{"compound": "CaNi3Al2", "space_group": "P6/mmm", "method": "DFT-PBEsol", "volume of the unit cell [Å³]": 88.24, "number of atoms in the cell": 6}
{"compound": "In2AlN3", "space_group": "Cmc21", "method": "r2SCANh", "volume of the unit cell (Z = 4) [Å³]": 323.3, "volume per atom [Å³]": 13.47}
{"compound": "Cr3NiB3", "space_group": "Cmcm", "method": "DFT (r2SCAN)", "volume of the unit cell (28 atoms) [Å³]": 245.3, "volume per atom [Å³]": 8.760}
{"compound": "MnWB4", "space_group": "Immm", "method": "DFT (r2SCAN)", "remark": "doubtful", "volume of the unit cell [Å³]": 102.5, "number of atoms in the cell": 12, "volume per atom [Å³]": 8.544}
{"compound": "Mo5Ru3Al2", "space_group": "P4/mmm", "method": "DFT (r2SCAN)", "volume of the unit cell (Z = 1) [Å³]": 146.0}
{"compound": "BaAuSi2Ge", "space_group": "I4mm", "method": "r2SCAN+D3(BJ)", "volume of the unit cell (Z = 2) [Å³]": 210.7}
{"compound": "ZrTiB4", "space_group": "P6/mmm", "method": "DFT (r2SCAN)", "volume of the unit cell [Å³]": 56.34, "number of formula units Z": 1}
{"compound": "rhombohedral perovskite cesium germanium bromide", "method": "hybrid DFT (HSE06)", "volume of the unit cell (hexagonal axes, 15 atoms) [Å³]": 568.0, "volume per atom [Å³]": 37.87}